SrBiO2I (space group Cmcm) was studied in AMSET without the carriers' screening of phonons (r2SCAN's bands fitted to HSE06's, with spin-orbit coupling), where its relative contribution of polar optical phonons to electron scattering in the pure crystal at 900 K equals 98 %, its best-to-worst-axis S²σ ratio at 900 K from AMSET, at the electron concentration that maximizes the best-axis S²σ equals 10.9, its AMSET-calculated best-axis power factor (PF) at 900 K, maximized over electron concentration equals 8.8 μW/(cm K²), its n-type electrical conductivity from AMSET at a carrier density of 10¹⁹ cm⁻³ and T = 900 K equals 4 S/cm and its electron drift mobility μ computed using AMSET at a carrier density of 10¹⁹ cm⁻³ and 900 K equals 3 cm2/V·s.